Calculated properties

Calculations on orthorhombic Zr<sub>3</sub>HfC<sub>4</sub> [Cmmm] with PBEsol yield a cell volume V of 201.7 Å³, a number of formula units Z of 2 and a volume per atom of 12.61 Å³. With r2SCAN, we obtain for rhombohedral FeV<sub>3</sub>Ti<sub>2</sub> [R-3m] a cell volume V (hexagonal axes) of 252.3 Å³ and a number of atoms in the cell of 18. With PBEsol, we obtain for rock-salt ZnO [Fm-3m] a cell volume V (8 atoms) of 77.59 Å³. With MACE-MPA-0 (machine-learned potential), we obtain for orthorhombic AgAs<sub>2</sub> [Pnnm] (remark: doubtful: it relaxed to a cell whose proportions differ from the given one's by over 8%) a cell volume V of 133.4 Å³, a number of atoms in the cell of 6 and a volume per atom of 22.23 Å³. Calculations on monoclinic WTiO<sub>4</sub> [C2/m] with r2SCAN yield a cell volume V (Z = 4) of 296.2 Å³. With r²SCAN0, we obtain for D022 vanadium trialuminide [I4/mmm] a cell volume V (8 atoms) of 113.4 Å³. With r2SCAN, we obtain for cubic Sr<sub>4</sub>PoS<sub>3</sub> [Pm-3m] a cell volume V of 248.3 Å³ and a number of formula units Z of 1. With r²SCAN+U, we obtain for cubic potassium hexachloromanganate(IV) [Fm-3m] a cell volume V (36 atoms) of 915.1 Å³.